Calculated properties

Compound	Space group	Method	Calculated Eg (one spin channel) [eV]
rhombohedral Ag6TiF12	R-3	HSE06	3.88
monoclinic Gd3Am2O10	C2/m	HSE06	4.87
Rb3Re2O8	R-3m	HSE06	5.88
orthorhombic Eu3In2O7	Cmc21	HSE06	4.29
tetragonal SrLaTi2O6	I-42m	HSE06	4.76
monoclinic Ag4ZnF7	C2/m	HSE06	2.82
trigonal Sr3FeGe2O9	P-3m1	HSE06	3.04
rhombohedral Ba4YPd3O12	R-3m	HSE06	3.67
TlCu6O8Cl	Fm-3m	HSE06	2.24
monoclinic K2LiCu2Cl6	C2/m	HSE06	5.28
orthorhombic UScPo3	Cmcm	HSE06	0.28
cubic Co5PtS8	F-43m	HSE06	1.29
trigonal Sr3Fe2NbO9	P-3m1	HSE06	2.63
hexagonal Ca(BF4)3	P63/m	HSE06	11.33
orthorhombic KV4O10	Cmcm	HSE06	4.05
Sr3Fe2PdO9	P-3m1	HSE06	2.04